First-principles data

Compound; Space group; Case; Functional; Remark; Result
La4GeBiTe2; P2/m; -; r2SCAN+rVV10; -; "partial DOS of Te 5s states at EF per eV and Te atom 0.002; partial DOS of Te 5p states at EF per eV and Te atom 0.050"
monoclinic SrNb2V2O11; Cm; missing oxygen atom, 4b site (0.47, 0.26, 0.74); r2SCAN with HSE06 band edges; "further charges may be stable; By its imaginary polar vibration the perfect crystal would distort at 0 K, and these numbers are for the undistorted form"; "ZPL energy for hole capture by the +1 charge state 3.25 eV; reorganisation energy λ for hole capture by a centre of charge +1 1.20 eV; mean energy of the phonons coupled to hole capture by a centre of charge +1 80 meV; Huang–Rhys factor S (lower bound, hole capture, q = +1) 15.1; classical NMP hole-capture barrier (initial charge state +1) 0.87 eV; luminescence band maximum for radiative capture of a hole by the defect with charge +1 2.05 eV"
monoclinic Na3Sr2PaTe6; C2/m; -; r2SCAN+rVV10; -; computed minimum direct band gap with spin-orbit coupling 1.18 eV
monoclinic NaZrBr4; P2/m; -; r2SCAN+rVV10; -; "ΔE_hull 59 meV atom⁻¹; E_coh per atom 3.77 eV/atom; calculated density 4.14 g/cm^3"
rhombohedral GaAl3O6; R-3; missing aluminum atom, 6c site (0, 0, 0.43), most favorable growth conditions for this defect; r2SCAN with HSE06 band edges; -; defect formation energy at mid-gap 2.23 eV
orthorhombic Ni2Cu; Immm; -; r²SCAN; -; "mean Bader basin volume V_Bader of Ni 10.8 Å³; mean Bader basin volume V_Bader of Cu 10.7 Å³"
rhombohedral RbLi2PuI6; R3; -; r2SCAN+rVV10; -; magnetization 0.15 T
CaMg6Ag6; Immm; -; r²SCAN; -; "spectral width of the indefinite-permittivity range 0.00 eV; avg. Im ε_inter for λ from 800 to 2500 nm 39"
4H-ZnS; P63mc; missing zinc atom, Wyckoff 2b, x = 1/3, y = 2/3, z = 0.25, at the chemical potential limit most favourable to the defect; r2SCAN with HSE06 band edges; further charges may be stable; "defect formation energy at the valence band maximum (q = +4) 2.28 eV; defect formation energy at the valence band maximum (q = +3) 1.78 eV; defect formation energy at the valence band maximum (q = +2) 1.67 eV; defect formation energy at the valence band maximum (q = +1) 2.64 eV; defect formation energy at the valence band maximum (q = 0) 2.80 eV; defect formation energy at the valence band maximum (q = -1) 3.30 eV"
As2Se2S; C2/m; -; r2SCAN+rVV10; -; "percentage change in lattice constant a for a volume change of 1% 0.64; Δb/b (%) per 1% ΔV/V 0.03; per cent change in c-axis length for a unit-cell volume change of 1 per cent 0.32"
monoclinic BaNiRu2O8; C2/m; -; r2SCAN+U; -; "principal EFG component Vzz at the Ba site -18.9 ×10²¹ V/m²; asymmetry parameter η of the Ba EFG tensor 0.04; Ba NQCC (absolute value) 108 MHz; highest nuclear quadrupole resonance frequency of barium 54.1 MHz; principal EFG component Vzz at the Ni site -2.25 ×10²¹ V/m²; asymmetry parameter η of the Ni EFG tensor 0.01"
monoclinic Sr2Ge2Se5; P21/c; substitutional fluorine impurity at the selenium site, 4e site at (0.32, 0.51, 0.29), most favorable growth conditions for the defect; r2SCAN+rVV10 with HSE06 band edges; further charges may be stable; defect formation energy at mid-gap 0.82 eV
α-quartz SiO2; -; defect pair of a substitutional magnesium impurity at the silicon site and an interstitial lithium atom; HSE06; another spin is within 0.1 eV; spin magnetic moment in the +1 charge state 2 Bohr magnetons
tetragonal Ag2InAlSe4; I-4; missing selenium atom, at the defect's most favorable μ limit; r2SCAN+rVV10 with HSE06 band edges; -; defect formation energy at mid-gap 1.85 eV
hexagonal HfZr6Ti2; P6/mmm; -; r²SCAN; -; "Im ε_inter at ħω = 0.5 eV 52; Im ε_inter at ħω = 0.75 eV 42; Im ε_inter at ħω = 1 eV 43; Im ε_inter at ħω = 1.25 eV 34; Im ε_inter at ħω = 1.5 eV 29; Im ε_inter at ħω = 2 eV 26"
tetragonal SrPtGe3; I4mm; -; PBEsol + SOC; -; "ωp (E ∥ a) 4.7 eV; c-axis plasma frequency 4.0 eV"